Simulation summary

BiMnNiO6Tl in Pc, monoclinic, double counting: following, bands: r2scan, kelvin: 600, wavelength: 633 by r2SCAN+DMFT at 600 K with no U on the anions => R(633 nm) from DMFT 29 %, optical absorption coefficient α at λ = 633 nm (DMFT) 10.4 per μm, optical absorption edge of the insulator at α = 5 μm⁻¹ from dynamical mean-field theory 1.5 eV, solar absorptance αs of the 200 nm insulating film (DMFT) 66 %